AMSET without the carriers' screening of phonons (r2SCAN's bands fitted to HSE06's, with spin-orbit coupling) gives β-arsenic tritelluride (space group R$\bar{3}$m, #166) a Seebeck coefficient with 10¹⁹ electrons per cm³ at 900 K by AMSET of -286 μV/K and a rate at which polar phonons scatter electrons in the pure crystal at 900 K of 68.2 per ps. AMSET without the carriers' screening of phonons (r2SCAN's bands fitted to HSE06's, with spin-orbit coupling) gives K1 Mo2 O4 (space group P1, #1) (temperature: 900, bands: hse06, carriers: electrons, doping: 19) a Seebeck coefficient with 10¹⁹ electrons per cm³ at 900 K by AMSET of -455 μV/K, a peak power factor with electrons at 900 K by AMSET of 9.6 μW/(cm K²), a peak power factor with electrons at 900 K by AMSET along the best axis of 28.7 μW/(cm K²), a ratio of the best axis's peak power factor with electrons at 900 K by AMSET to the worst axis's at that doping of 1000 and a peak figure of merit with electrons at 900 K for an assumed lattice of 0.71.